{"compound": "tetragonal WPt₂Au", "space_group": "#123", "method": "r2SCAN meta-GGA", "absorption cross section per unit volume of a small sphere in water from 400 to 700 nm [μm²/μm³]": 11, "absorption cross section per unit volume of a small sphere in water from 700 to 1350 nm [μm²/μm³]": 4.0}
{"compound": "monoclinic ScPt₅", "space_group": "#12", "method": "r2SCAN meta-GGA", "absorption cross section per unit volume of a small sphere in water from 400 to 700 nm [μm²/μm³]": 12, "absorption cross section per unit volume of a small sphere in water from 700 to 1350 nm [μm²/μm³]": 4.0}
{"compound": "tetragonal Ca₂Pd₅Al₂Sn", "space_group": "#127", "method": "r2SCAN meta-GGA", "absorption cross section per unit volume of a small sphere in water from 400 to 700 nm [μm²/μm³]": 26, "absorption cross section per unit volume of a small sphere in water from 700 to 1350 nm [μm²/μm³]": 5.1}
{"compound": "MnFe3", "space_group": "Pm-3n", "method": "r2SCAN meta-GGA", "absorption cross section per unit volume of a small sphere in water from 400 to 700 nm [μm²/μm³]": 12, "absorption cross section per unit volume of a small sphere in water from 700 to 1350 nm [μm²/μm³]": 2.6}